DFT results

Formula  Space group  Method  Result
tetragonal AlCu3Ni  I4mm  GGA-PBEsol  volume of the unit cell (Z = 2) 116.5 Å³
hexagonal GaNi3Nb2  P63/mmc  r2SCAN meta-GGA  volume of the unit cell (Z = 2) 160.0 Å³
CsRbSe2  P-62m  r2SCAN+rVV10  volume of the unit cell 493.0 Å³; number of formula units Z 3; volume per atom 41.08 Å³
rhombohedral Cd3MgTeSe3  R3m  HSE06 hybrid DFT  volume of the unit cell (hexagonal axes) 716.5 Å³; number of atoms in the cell 24
rhombohedral SnLiCl3  R3c  r2SCAN+rVV10  volume of the unit cell (hexagonal axes, Z = 6) 728.4 Å³
Co3Pd5  P4/mmm  MACE-MPA-0 (machine-learned potential)  volume of the unit cell (8 atoms) 111.4 Å³
thortveitite-type Mn2P2O7  C2/m  PBE+U  volume of the unit cell (22 atoms) 262.5 Å³
tetragonal SnHgSrBa  P4/nmm  r2SCANh  volume of the unit cell (8 atoms) 280.6 Å³; volume per atom 35.08 Å³
hexagonal GaPtHf  P63mc  r2SCAN meta-GGA  volume of the unit cell (12 atoms) 223.7 Å³
orthorhombic NiFe7  Cmmm  MACE-MPA-0 (machine-learned potential)  volume of the unit cell (16 atoms) 189.6 Å³; volume per atom 11.85 Å³
rhombohedral CoTa2W  R-3m  r2SCAN meta-GGA  volume of the unit cell (hexagonal axes, Z = 3) 191.0 Å³; volume per atom 15.92 Å³
triclinic GdNaCl4  P-1  r2SCAN meta-GGA  volume of the unit cell (12 atoms) 308.6 Å³
monoclinic WZn3PrN5  P21  r2SCAN meta-GGA  volume of the unit cell (20 atoms) 299.8 Å³
BaSrSbF  P4/nmm  PET-MAD-S 1.6 (machine-learned potential)  volume of the unit cell 256.0 Å³; number of atoms in the cell 8; volume per atom 32.00 Å³
trigonal TePCl  P3m1  HSE06+D3  volume of the unit cell (3 atoms) 73.83 Å³; volume per atom 24.61 Å³
rhombohedral NbSe2H  R3m  rev-vdW-DF2  volume of the unit cell (hexagonal axes, Z = 3) 204.4 Å³
triclinic V2InSr2TlO10  P-1  r2SCAN meta-GGA  volume of the unit cell 233.0 Å³; number of atoms in the cell 16
rhombohedral YGdI6  R-3  r2SCAN+rVV10  volume of the unit cell (hexagonal axes, 24 atoms) 986.9 Å³
BaCaBi  P4/nmm  PET-OMat-S (machine-learned potential)  volume of the unit cell 241.6 Å³; number of atoms in the cell 6; volume per atom 40.27 Å³
orthorhombic PtIrSi2  Pmn21  GGA-PBEsol  volume of the unit cell (Z = 2) 115.7 Å³
tetragonal TiSrO3  I4/mcm  r2SCAN meta-GGA  volume of the unit cell (Z = 4) 238.4 Å³
tetragonal Cu3AsS4  -  r2SCAN meta-GGA  volume of the unit cell 289.5 Å³; number of formula units Z 2
Bi2Sb4SeTe8  Cm  PET-OMat-S+D3(BJ) (machine-learned potential)  volume of the unit cell (Z = 2) 961.2 Å³; volume per atom 32.04 Å³
orthorhombic VTiW2S8  Cmm2  GGA-PBEsol  volume of the unit cell (24 atoms) 432.5 Å³